Calculated properties

Ca2Ag5Ga2 (space group #123) was studied in r²SCAN (remark: metallic, and in good metals electrons carry most of the heat), where its bulk over shear modulus equals 5.69, its longitudinal sound speed equals 3.40 km/s, its transverse sound speed equals 1.28 km/s, its mean sound speed equals 1.46 km/s, its Debye temperature equals 158 K and its minimum lattice thermal conductivity equals 0.44 W/(m K).
The point defect Hf_Ga in zinc-blende GaAs (space group #216) was studied in DD-RSH-CAM, where its emission width at 300 K (hole capture at charge 0) equals 0.19 eV.
The 151Eu Mössbauer spectrum of Eu3AuO6 (space group P-1) was studied in r²SCAN, where its mean isomer shift against EuF3 equals 1.3 mm/s.
The point defect Zr_La in LaPS4 (space group #142) (site 8a at 0 0.25 0.38) was studied in HSE, where its transition level above valence band (+1/0) equals 2.40 eV, its transition level below conduction band (+1/0) equals 1.13 eV, its transition level above valence band (0/-1) equals 2.85 eV, its transition level below conduction band (0/-1) equals 0.68 eV, its transition level above valence band (-1/-3) equals 3.27 eV and its transition level below conduction band (-1/-3) equals 0.26 eV.
Within r²SCAN, Ta3Mn3N (space group #109) is found to have a field gradient Vzz (N) of -0.26 ×10²¹ V/m², a field gradient's asymmetry (N) of 0.66, a quadrupole coupling size (N) of 0.130 MHz and a highest NQR line (N) of 0.119 MHz.
Within r²SCAN, Mg2Pt2Al (space group #71) is found to have a mean Bader basin volume (Mg) of 6.0 Å³, a mean Bader basin volume (Pt) of 33.1 Å³ and a mean Bader basin volume (Al) of 8.1 Å³.
Within r²SCAN, Sc_Ti substitutional defect at the interface between TiSi(111) and Si(001) (1.12×10¹⁴ per cm²) (remark: an idealized interface; this method failed its lab check) is found to have an energy relative to the main interface site (as an interstitial, in the interior of Si) of 3.70 eV, an energy relative to the main interface site (in place of Ti, in the second atomic layer of TiSi) of 0.00 eV, an energy relative to the main interface site (in place of Ti, in the third atomic layer of TiSi) of 0.54 eV and an energy relative to the main interface site (in place of Ti, in the interior of TiSi) of 0.70 eV.
Within r2SCAN+rVV10 with HSE06 band edges, H vacancy in C4H5N9Zn (space group P21/c) (site 4e at 0.15 0.63 0.75, in equilibrium with the phases into which the crystal would decompose) is found to have a formation energy with Fermi level at valence band top (charge +1) of -1.10 eV, a formation energy with Fermi level at valence band top (charge 0) of 0.94 eV and a formation energy with Fermi level at valence band top (charge -1) of 5.09 eV.
Within r2SCAN+rVV10 shifted to the HSE06 gap, Rb2Nb2P2S11 (space group #11) is found to have a refractive index at long wavelengths of 2.30, an electronic permittivity of 5.31, a refractive index at 589 nm of 2.45, a birefringence at long wavelengths of 0.159, a birefringence at 589 nm of 0.198 and an onset of direct absorption at 1 per μm of 2.77 eV.
Pt5Ga3 on top of Si(110) was studied in r2SCAN with HSE06 band edges (remark: this method failed its lab check), where its electron barrier equals 0.71 eV and its hole barrier equals 0.41 eV.
Within r2SCAN+rVV10 shifted to the HSE06 gap, La7Br12Cl (space group #148) is found to have a refractive index at long wavelengths of 4.62, an electronic permittivity of 21.3, a refractive index at 589 nm of 1.19, a birefringence at long wavelengths of 3.543, a birefringence at 589 nm of 0.762 and an onset of direct absorption at 1 per μm of 0.26 eV.
La3Y4In4 (space group Immm) was studied in r²SCAN, where its plasma frequency equals 1.67 eV, its rms Fermi velocity equals 2.31 ×10⁵ m/s, its resistivity times mean free path equals 43.3 ×10⁻¹⁶ Ω m², its lowest plasma frequency equals 1.34 eV, its highest plasma frequency equals 2.01 eV and its resistivity times mean free path along best axis equals 30.9 ×10⁻¹⁶ Ω m².
Within r²SCAN, SrRhSn (space group #12) is found to have a field gradient Vzz (Sr) of -5.04 ×10²¹ V/m², a field gradient's asymmetry (Sr) of 0.53, a quadrupole coupling size (Sr) of 37.2 MHz, a highest NQR line (Sr) of 6.06 MHz, a field gradient Vzz (Rh) of 8.64 ×10²¹ V/m² and a field gradient's asymmetry (Rh) of 0.13.
NdSb(100) [Fm-3m] on top of MgTe2(100) [Pa-3] was studied in r2SCAN+rVV10 (remark: this method failed a lab check: work of separation), where its work of separation equals 0.505 J/m².
Within r²SCAN, Mg4Pd5Bi (space group #123) is found to have an interband ε2 (3 eV) of 8.0 and an interband ε2 (5 eV) of 5.8.
Within r2SCAN+D3(BJ), W2VS3Se3 (space group #8) (-1.5% biaxial strain in the (100) plane) is found to have a density of states within about 0.2 eV of the Fermi level of 0.376 states/eV per atom, an energy relative to the unstrained cell of 4.090 meV/atom and a mean in-plane stress, positive in tension of -2.248 GPa.